Computed values

According to r²SCAN+rVV10, CrGeS3 in P21/m (at 300 K) has a third- to second-order force ratio F$_{3}$/F$_{2}$ in percent at classical thermal displacements of 17, a percentage contribution of four-phonon processes to the scattering of heat-carrying phonons of 13 and a tunnelling contribution as a percentage of thermal conductivity of 1.
At the r²SCAN level, Cu$_{2}$ZnSiSe$_{2}$S$_{2}$ in Fmm2 (300 K) shows a third- to second-order force ratio F$_{3}$/F$_{2}$ in percent at classical thermal displacements of 20, a percentage contribution of four-phonon processes to the scattering of heat-carrying phonons of 13 and a tunnelling contribution as a percentage of thermal conductivity of 2.
According to r²SCAN+U, Rb$_{2}$KNi$_{2}$F$_{7}$ in I4/mmm (300 K) has a third- to second-order force ratio F$_{3}$/F$_{2}$ in percent at classical thermal displacements of 24, a percentage contribution of four-phonon processes to the scattering of heat-carrying phonons of 10 and a tunnelling contribution as a percentage of thermal conductivity of 12.
At the r²SCAN level, Cu$_{2}$HgGeSe$_{3}$S in Cm (300 K) shows a third- to second-order force ratio F$_{3}$/F$_{2}$ in percent at classical thermal displacements of 24, a percentage contribution of four-phonon processes to the scattering of heat-carrying phonons of 19 and a tunnelling contribution as a percentage of thermal conductivity of 6.
At the r²SCAN level, SrSc2S4 in Pnma (at 300 K) shows a third- to second-order force ratio F$_{3}$/F$_{2}$ in percent at classical thermal displacements of 17, a percentage contribution of four-phonon processes to the scattering of heat-carrying phonons of 5 and a tunnelling contribution as a percentage of thermal conductivity of 9.
At the r²SCAN level, NASICON-type CsZr$_{2}$(PO$_{4}$)$_{3}$ (300 K) shows a third- to second-order force ratio F$_{3}$/F$_{2}$ in percent at classical thermal displacements of 13, a percentage contribution of four-phonon processes to the scattering of heat-carrying phonons of 23 and a tunnelling contribution as a percentage of thermal conductivity of 27.
According to r²SCAN, Hg$_{2}$P$_{3}$Cl in C2/c (600 K) has a third- to second-order force ratio F$_{3}$/F$_{2}$ in percent at classical thermal displacements of 22, a percentage contribution of four-phonon processes to the scattering of heat-carrying phonons of 40 and a tunnelling contribution as a percentage of thermal conductivity of 20.
According to r²SCAN+rVV10, CeTeCl in P4/nmm (600 K) has a third- to second-order force ratio F$_{3}$/F$_{2}$ in percent at classical thermal displacements of 22, a percentage contribution of four-phonon processes to the scattering of heat-carrying phonons of 15 and a tunnelling contribution as a percentage of thermal conductivity of 7.
At the r²SCAN level, ordered Cr$_{2}$Se$_{1.5}$S$_{1.5}$ in R3 (600 K) shows a third- to second-order force ratio F$_{3}$/F$_{2}$ in percent at classical thermal displacements of 23, a percentage contribution of four-phonon processes to the scattering of heat-carrying phonons of 6 and a tunnelling contribution as a percentage of thermal conductivity of 4.
At the r²SCAN level, Ca$_{2}$MgO$_{3}$ in P$\bar{3}$m1 (600 K) shows a third- to second-order force ratio F$_{3}$/F$_{2}$ in percent at classical thermal displacements of 19, a percentage contribution of four-phonon processes to the scattering of heat-carrying phonons of 21 and a tunnelling contribution as a percentage of thermal conductivity of 11.
At the r²SCAN level, BaRhF$_{5}$ in P2$_{1}$2$_{1}$2$_{1}$ (300 K) shows a third- to second-order force ratio F$_{3}$/F$_{2}$ in percent at classical thermal displacements of 19, a percentage contribution of four-phonon processes to the scattering of heat-carrying phonons of 11 and a tunnelling contribution as a percentage of thermal conductivity of 23.
At the r²SCAN level, BaZn$_{2}$Si$_{2}$O$_{7}$ in Cmcm (300 K) shows a third- to second-order force ratio F$_{3}$/F$_{2}$ in percent at classical thermal displacements of 15, a percentage contribution of four-phonon processes to the scattering of heat-carrying phonons of 11 and a tunnelling contribution as a percentage of thermal conductivity of 12.
At the r²SCAN+rVV10 level, Y$_{2}$TeSe$_{2}$ in Immm (300 K) shows a third- to second-order force ratio F$_{3}$/F$_{2}$ in percent at classical thermal displacements of 18, a percentage contribution of four-phonon processes to the scattering of heat-carrying phonons of 19 and a tunnelling contribution as a percentage of thermal conductivity of 2.
At the r²SCAN+rVV10 level, Ca$_{3}$As$_{4}$ in Fdd2 (300 K) shows a third- to second-order force ratio F$_{3}$/F$_{2}$ in percent at classical thermal displacements of 21, a percentage contribution of four-phonon processes to the scattering of heat-carrying phonons of 4 and a tunnelling contribution as a percentage of thermal conductivity of 9.
At the r²SCAN level, La3NiAlS7 in P63 (at 300 K) shows a third- to second-order force ratio F$_{3}$/F$_{2}$ in percent at classical thermal displacements of 18, a percentage contribution of four-phonon processes to the scattering of heat-carrying phonons of 4 and a tunnelling contribution as a percentage of thermal conductivity of 11.
According to r²SCAN+rVV10, AlSiSe in R$\bar{3}$m (300 K) has a third- to second-order force ratio F$_{3}$/F$_{2}$ in percent at classical thermal displacements of 16, a percentage contribution of four-phonon processes to the scattering of heat-carrying phonons of 7 and a tunnelling contribution as a percentage of thermal conductivity of 0.00.
According to r²SCAN+rVV10, BaS$_{2}$ in I4/mcm (300 K) has a third- to second-order force ratio F$_{3}$/F$_{2}$ in percent at classical thermal displacements of 22, a percentage contribution of four-phonon processes to the scattering of heat-carrying phonons of 9 and a tunnelling contribution as a percentage of thermal conductivity of 3.
According to r²SCAN+rVV10, Mg$_{3}$MnTe$_{4}$ in Pmn2$_{1}$ (300 K) has a third- to second-order force ratio F$_{3}$/F$_{2}$ in percent at classical thermal displacements of 23, a percentage contribution of four-phonon processes to the scattering of heat-carrying phonons of 23 and a tunnelling contribution as a percentage of thermal conductivity of 2.
According to r²SCAN, NaGdGeO$_{4}$ in Pnma (600 K) has a third- to second-order force ratio F$_{3}$/F$_{2}$ in percent at classical thermal displacements of 22, a percentage contribution of four-phonon processes to the scattering of heat-carrying phonons of 11 and a tunnelling contribution as a percentage of thermal conductivity of 20.
According to r²SCAN+rVV10, MgIn2Te4 in R-3m (at 300 K) has a third- to second-order force ratio F$_{3}$/F$_{2}$ in percent at classical thermal displacements of 21, a percentage contribution of four-phonon processes to the scattering of heat-carrying phonons of 16 and a tunnelling contribution as a percentage of thermal conductivity of 2.
According to r²SCAN, Cu$_{3}$MnSe$_{4}$ in I$\bar{4}$2m (300 K) has a third- to second-order force ratio F$_{3}$/F$_{2}$ in percent at classical thermal displacements of 30, a percentage contribution of four-phonon processes to the scattering of heat-carrying phonons of 27 and a tunnelling contribution as a percentage of thermal conductivity of 3.
According to r²SCAN, HgAs$_{2}$O$_{6}$ in P$\bar{3}$1m (600 K) has a third- to second-order force ratio F$_{3}$/F$_{2}$ in percent at classical thermal displacements of 16, a percentage contribution of four-phonon processes to the scattering of heat-carrying phonons of 13 and a tunnelling contribution as a percentage of thermal conductivity of 10.
According to r²SCAN+rVV10, Sr$_{5}$SnTe$_{6}$ in C2/m (300 K) has a third- to second-order force ratio F$_{3}$/F$_{2}$ in percent at classical thermal displacements of 22 and a percentage contribution of four-phonon processes to the scattering of heat-carrying phonons of 21.
According to r²SCAN, Ni$_{2}$GaSe$_{2}$S in Cc (300 K) has a third- to second-order force ratio F$_{3}$/F$_{2}$ in percent at classical thermal displacements of 21, a percentage contribution of four-phonon processes to the scattering of heat-carrying phonons of 8 and a tunnelling contribution as a percentage of thermal conductivity of 3.